Simulation summary

At the r²SCAN level, cubic Ca7 Ce8 H48 In1 Re8 [F-43m] (remark: the magnetic order is undecided) shows a largest local moment of 0.97 μB, a magnetization of 0.07 T and an energy advantage of parallel spin alignment over the best alternative arrangement of -3 meV per magnetic atom.
At the PBEsol level, monoclinic Co1 Ni1 Pt2 [P2/m] (+2.4% biaxial (001) strain at constant perpendicular cell length) shows a lowest zone-centre optic mode frequency (negative when imaginary) of 70.29 1/cm.
According to r²SCAN, monoclinic N3 Ti1 W1 [Cm] has a density ρ of 9.32 g/cm3, an atomisation energy per atom of 6.43 eV atom⁻¹ and a DOS at E_F of 0.12 per eV per atom.
At the r²SCAN level, the (001) surface of orthorhombic B4 V3 [Immm] shows a surface energy per unit area of 3.8 J/m².